First-principles data

rutile MgF₂ [P4₂/mnm] was studied in PBE, where its cell volume V (Z = 2) equals 67.67 Å³ and its volume per atom equals 11.28 Å³.
WMo₂Cr [P4mm] was studied in MACE-MPA-0 (machine-learned potential), where its cell volume V equals 59.18 Å³ and its number of atoms in the cell equals 4.
Cr₂Ru₄BeSn [P4/mmm] was studied in r2SCAN, where its cell volume V (8 atoms) equals 107.1 Å³.
ZnF₂ [Pa3̄] was studied in r2SCAN, where its cell volume V (Z = 4) equals 126.2 Å³ and its volume per atom equals 10.52 Å³.